- BiPO4 in P21/m: DFT-r2SCAN electron effective mass at 6° from c* 0.44 m_e, conduction-band effective mass at 6° from the a axis 0.63 m_e, effective electron mass in the b direction 1.5 m_e
- IrPtZn₄Ge₂ in #187: DFT-r2SCAN unscreened Drude ħω_p 4.58 eV, smallest principal Drude plasma energy ħω_p 1.58 eV, ħω of the lowest plasmon 16.94 eV, solar absorptance at zero transmittance 47 %, luminous transmittance T_lum for a 10 nm thin film 25 %, width of the hyperbolic frequency range 0.00 eV
- STO in #148: DFT-r2SCAN G 54 GPa, Young's modulus (Y) 143 GPa; vs measured: SrTiO3 (Pm-3m): shear modulus = 116.8 GPa, Young's modulus = 267 GPa
- Ag2Ga4Al3 in C2/m: DFT-r2SCAN average Bader volume per Ag atom 21.1 Å3, average Bader volume per Ga atom 20.3 Å3, average Bader volume per Al atom 12.3 Å3
- Ag₂B₂S₃Se in #1, P1 ordering, 42% unlike pairs: PET-OMat-S+D3(BJ) (machine-learned potential) average volume per atom 16.4 Å³ per atom
- C₁₂H₁₂BN₈O₄PbRe in #2: r2SCAN+rVV10 computed electronic band gap 3.53 eV
- C₇H₇KO₆S in #2: r2SCAN+rVV10 modulus of the sulfur nuclear quadrupole coupling e²Qq/h 2.12 MHz, frequency of the uppermost S NQR line 1.21 MHz
- amorphous SiCaAlOxNy (Si:Ca:Al = 65:24:11, O:N = 63:37): r2SCAN+rVV10 (remark: a learned potential made the glass) ρ 2.87 g cm⁻³